Calculated properties

PET-OMAD-S (machine-learned potential) run on ordered KLiTe0.25Se0.75 (Pm) finished: cell volume = 292.1 Å³, number of atoms in the cell = 12
DFT-r2SCAN run on AlGa3NP3 (Pmm2) finished: unit cell volume = 139.9 Å³, number of formula units Z = 1, volume per atom = 17.49 Å³